DFT results

Within vdW-DF2, celestite (SrSO4) is found to have a cell volume (Z = 4) of 327.6 Å³.

Within DFT (PBE), zircon-type HoVO4 is found to have a cell volume of 322.6 Å³ and a number of formula units Z of 4.

Rb2BaTlAs2 [Pmc21, #26] was studied in r²SCAN+rVV10, where its cell volume equals 408.8 Å³, its number of atoms in the cell equals 12 and its volume per atom equals 34.07 Å³.

Sr2CdO3 [P-3m1] was studied in DFT-LDA, where its cell volume equals 89.30 Å³ and its number of formula units Z equals 1.

Pb8S3Se5 [Pmmm, #47] was studied in MACE-MPA-0 (machine-learned potential), where its cell volume equals 466.7 Å³ and its number of formula units Z equals 1.

Within PBE+D3, Ag2Te [I4/mmm, #139] is found to have a cell volume (Z = 2) of 149.5 Å³ and a volume per atom of 24.91 Å³.

HfGeO4 [Cmmm, #65] was studied in revPBE, where its cell volume (Z = 2) equals 139.4 Å³.

TiNbC2 [P4/mmm, #123] was studied in PET-OMAD-S (machine-learned potential), where its cell volume (Z = 1) equals 41.96 Å³ and its volume per atom equals 10.49 Å³.

AgMgBO3 [P63/mmc, #194] was studied in DFT-LDA, where its cell volume (12 atoms) equals 121.1 Å³.

CaHfO3 [I4/mcm] was studied in hybrid DFT (HSE06), where its cell volume (20 atoms) equals 259.6 Å³.

cubic Ag2O [Pn-3m] was studied in WC, where its cell volume equals 104.4 Å³ and its number of atoms in the cell equals 6.

Within DFT (r2SCAN), WIn2SbO8 [Cmmm, #65] is found to have a cell volume (24 atoms) of 296.2 Å³.

Within hybrid DFT (HSE06), BaSrCdP2 [Cmc21, #36] is found to have a cell volume (Z = 4) of 572.3 Å³.

YTh2HO5 [P3m1] was studied in DFT (PBE), where its cell volume (Z = 1) equals 127.0 Å³ and its volume per atom equals 14.11 Å³.

Within DFT (PBEsol), La2CuAl7 [P4mm, #99] is found to have a cell volume (10 atoms) of 199.3 Å³.

In2GaSe2S [Cm] was studied in PBE+D3(BJ), where its cell volume equals 643.5 Å³, its number of formula units Z equals 4 and its volume per atom equals 26.81 Å³.